First-principles data

Crystal, Space group, System, Theory, Remark, Result
Mg3TiPt2, Fd-3m, -, r²SCAN, -, Ti quadrupolar coupling magnitude 28.2 MHz; highest-frequency Ti NQR line 6.05 MHz
Ni3Zn4, "R-3m, rhombohedral", -, r²SCAN, -, reflectivity for light of wavelength 450 nm 43 %; reflectivity for light of wavelength 550 nm 54 %; reflectivity for light of wavelength 633 nm 60 %; reflectivity for light of wavelength 650 nm 62 %
ZnGaON, "Pca21, orthorhombic", "(010) face, ZnO-terminated, with GaN beneath, from the bulk band edges", r²SCAN, -, E_vac − E_CBM 4.01 eV
SrPd3Sn, "Imma, orthorhombic", -, r²SCAN, -, "absorption cross section per particle volume (C_abs/V) for a small sphere immersed in water, 400 to 700 nm 20 μm²/μm³; absorption cross section per particle volume (C_abs/V) for a small sphere immersed in water, 700 to 1350 nm 7.6 μm²/μm³"
amorphous Ta0.2857O0.7143, -, "titanium at the tantalum position (Ti_{Ta}), averaged over sites", HSE06, this method missed its lab check; a learned potential made the glass; only 1 of 6 sites gave a value, ε_vert(-1→-2) − E_VBM 5.13 eV; vertical trap depth below the conduction band edge for q = -1 → -2 -0.29 eV; ε_vert(-3→-2) − E_VBM 3.81 eV; vertical trap depth below the conduction band edge for q = -3 → -2 1.04 eV
MnPdF6, "R-3, rhombohedral", -, r²SCAN, -, modulus of rigidity (G) 29 GPa; E 71 GPa
NdGa2Al2, "I4/mmm, tetragonal", -, r²SCAN, -, modulus of rigidity (G) 31.2 GPa; E 83.1 GPa; negative ratio of transverse to axial strain 0.33; mass density 5.72 g/cm3; incompressibility K 81.9 GPa; universal anisotropy index A^U 0.58
Ba2MnNbO6, "I4/mmm, tetragonal", -, r2SCAN+U and HSE06, -, strongest IR peak position 231 cm-1; IR intensity of the most intense mode 5597 km/mol; total IR intensity 14578 km/mol; maximum polar-mode LO frequency ωLO 735 cm-1
Y2GaTe, "R-3m, rhombohedral", -, MS2, -, density of states N(E) averaged over approximately EF ± 0.2 eV 0.397 states/eV per atom; average vF 5.427 10⁵ m/s
BaCaLa2Te4, P2/m, -, r2SCAN+rVV10, -, elastic constant C11 79.1 GPa; elastic constant C12 24.3 GPa; elastic constant C13 38.0 GPa; elastic constant C22 78.9 GPa; elastic constant C23 37.7 GPa; elastic constant C33 65.6 GPa
palladium(IV) oxide (PdO2), "P63mc, hexagonal", at 300 kelvin, r2SCAN+rVV10, -, phonon frequency below which 50% of the heat is carried 136 cm-1; phonon frequency below which 90% of the heat is carried 237 cm-1
NiRe2O8·4H2O, "P-1, triclinic", -, HSE06, -, maximum absolute local magnetic moment on Ni (atomic-sphere integration) 1.74 Bohr magnetons
VFePd6, "P4/mmm, tetragonal", -, r²SCAN, -, per-atom electron population of the occupied V(3d) states 3.6; band center ε_3d − EF of occupied V states -1.92 eV; per-atom electron population of the occupied Fe(3d) states 6.3; band center ε_3d − EF of occupied Fe states -4.14 eV; per-atom electron population of the occupied Pd(4d) states 9.3; band center ε_4d − EF of occupied Pd states -3.00 eV
La2Pd4AgZn3, "P-4m2, tetragonal", -, r²SCAN, -, shortest Pd–Zn bond length 2.50 Å; shortest Pd–Ag bond length 2.70 Å; shortest La–Pd bond length 3.17 Å
TaRhIrPt, "Pmmm, orthorhombic", -, r²SCAN, -, real part of the dielectric constant at a wavelength of 633 nm 28; imaginary part of the dielectric function at 633 nm 28
Pt2As2O7, "Fd-3m, cubic", -, r²SCAN, -, per-atom electron population of the occupied Pt(5d) states 7.6; normalized first moment of the occupied Pt 5d projected density of states about the VBM -4.73 eV; per-atom electron population of the occupied As(4s) states 1.8; normalized first moment of the occupied As 4s projected density of states about the VBM -9.40 eV; per-atom electron population of the occupied As(4p) states 1.6; normalized first moment of the occupied As 4p projected density of states about the VBM -5.11 eV